First-principles data

compound & symmetry & theory & result \\
\hline
ordered Sn$_{0.5}$Ge$_{2.5}$C & #160 & r²SCAN & volume of the unit cell (hexagonal axes, 24 atoms) 449.9 Å³ \\
Co$_2$BiAsO$_6$ & #63 & PBE+U & volume of the unit cell 546.0 Å³; number of atoms in the cell 40 \\
Ir & - & PBE & volume of the unit cell 57.86 Å³; number of atoms in the cell 4 \\
NaMoO$_2$ (sodium molybdenum oxide) & #166 & r²SCAN+U & volume of the unit cell (hexagonal axes) 140.5 Å³; number of atoms in the cell 12 \\
PtRh$_2$Se$_5$ (platinum rhodium selenide) & #14 & r²SCAN+rVV10 & volume of the unit cell 609.3 Å³; number of formula units Z 4 \\
intermetallic Nb$_7$Co$_6$ & #166 & PBE & volume of the unit cell (hexagonal axes) 557.5 Å³; number of atoms in the cell 39 \\
Mo$_2$Cr$_2$CN$_3$ & #156 & PET-OMat-S (machine-learned potential) & volume of the unit cell (8 atoms) 74.09 Å³ \\
TiAuAl & F-43m & PET-MAD-S 1.6 (machine-learned potential) & volume of the unit cell 224.3 Å³; number of atoms in the cell 12; volume per atom 18.69 Å³ \\
RuSe & P4/nmm & r²SCAN+rVV10 & volume of the unit cell (Z = 2) 81.96 Å³ \\
intermetallic Mn$_3$Rh & #51 & r²SCAN & volume of the unit cell (Z = 2) 112.5 Å³; volume per atom 14.06 Å³ \\
CdI2-type HfSe$_2$ & - & rev-vdW-DF2 & volume of the unit cell 74.67 Å³; number of formula units Z 1 \\
TiSiO4 & Pmma & PET-OMAD-S (machine-learned potential) & volume of the unit cell 244.9 Å³; number of formula units Z 2 \\
intermetallic Sc$_4$Pd$_2$AgIn & #166 & PBEsol & volume of the unit cell (hexagonal axes, 24 atoms) 454.5 Å³ \\
alpha-Ti & #194 & SevenNet-l3i5 (machine-learned potential) & volume of the unit cell (2 atoms) 34.73 Å³ \\
BaTi2Bi2 & I4/mmm & PBEsol & volume of the unit cell 276.2 Å³; number of atoms in the cell 10 \\
Sc$_{17}$RuMo$_3$O$_{36}$ (scandium ruthenium molybdenum oxide) & #1 & r²SCAN & volume of the unit cell (Z = 1) 644.1 Å³ \\
intermetallic Ta$_7$W$_5$ & #65 & r²SCAN & volume of the unit cell 408.5 Å³; number of formula units Z 2 \\
Ni$_9$PbGe$_2$ (nickel lead germanide) & #164 & PBEsol & volume of the unit cell 140.5 Å³; number of atoms in the cell 12; volume per atom 11.71 Å³ \\
KCuH$_2$ (potassium copper hydride) & #122 & HSE06 & volume of the unit cell (16 atoms) 219.8 Å³ \\
Bi$_2$In$_3$SbTe$_9$ & #8 & r²SCAN+D3(BJ) & volume of the unit cell 988.1 Å³; number of atoms in the cell 30 \\
SiC & #55 & r²SCAN & volume of the unit cell 168.5 Å³; number of formula units Z 8; volume per atom 10.53 Å³ \\
Y$_2$Ag$_7$O$_2$Br$_7$Cl$_2$ & #139 & r²SCAN & volume of the unit cell (40 atoms) 894.4 Å³; volume per atom 22.36 Å³ \\
ScCuSi & P63/mmc & LDA & volume of the unit cell 90.27 Å³; number of formula units Z 2 \\
Pb$_3$Hg$_3$Se$_5$Te & #156 & SG4 & volume of the unit cell 414.4 Å³; number of atoms in the cell 12 \\
Pd12Sn3Te & P4/mmm & r²SCAN & volume of the unit cell (Z = 1) 259.4 Å³; volume per atom 16.21 Å³ \\
K$_3$In$_2$Br$_5$ (potassium indium bromide) & #139 & LDA & volume of the unit cell (Z = 2) 647.0 Å³ \\
SnZrS2Se2 & P-1 & r²SCAN+D3(BJ) & volume of the unit cell 148.4 Å³; number of formula units Z 1; volume per atom 24.74 Å³ \\
NaCaP (sodium calcium phosphide) & #129 & PBEsol & volume of the unit cell 135.0 Å³; number of formula units Z 2; volume per atom 22.51 Å³ \\
intermetallic Mg$_2$IrCu$_3$ & #166 & HSE06 & volume of the unit cell (hexagonal axes) 265.9 Å³; number of atoms in the cell 18 \\
intermetallic Ta$_5$Nb & #47 & LDA & volume of the unit cell 105.5 Å³; number of formula units Z 1; volume per atom 17.59 Å³ \\
Ge$_3$As$_4$O$_{12}$ & #215 & PBE & volume of the unit cell 481.1 Å³; number of formula units Z 1 \\
In$_2$SeS & #11 & LDA & volume of the unit cell 186.5 Å³; number of formula units Z 2 \\